DFT results

When monoclinic Ag<sub>2</sub>TeSe<sub>2</sub> [C2/m, monoclinic] is calculated with r²SCAN+rVV10, the elastic constant (C44) is 9.0 GPa, the elastic constant (C55) is 11.3 GPa, the elastic constant (C66) is 15.3 GPa, the elastic constant (C15) is 1.6 GPa, the elastic constant (C25) is -5.5 GPa and the elastic constant (C35) is -8.8 GPa.

We ran DFT (r2SCAN) on cubic barium nickel tungstate [Fm-3m, cubic] and found that its mean linear thermal expansion at 300 K in the full quasi-harmonic approximation by r2SCAN is 11.1 10⁻⁶/K and its share of the positive part of the expansion at 300 K that modes with a negative Grüneisen parameter cancel, by r2SCAN is 0.00 %.

When Ba on Rb's site in Rb2PdF6 [Fm-3m] (in the growth that favours it most) is calculated with r²SCAN with HSE06 band edges (remark: further charges may be stable; Its formation energy is below zero at every Fermi level, so either the crystal takes up this defect in bulk, or a competing phase that would limit it isn't listed), the formation energy with Fermi level at valence band top (charge +1) is -2.79 eV and the formation energy with Fermi level at valence band top (charge 0) is -0.54 eV.

When interstitial O in Bi2W2O9 [Pbcn] is calculated with r²SCAN with HSE06 band edges (remark: further charges may be stable), the transition level above valence band (+1/0) is 1.13 eV, the transition level below conduction band (+1/0) is 2.44 eV, the transition level above valence band (0/-2) is 2.08 eV and the transition level below conduction band (0/-2) is 1.49 eV.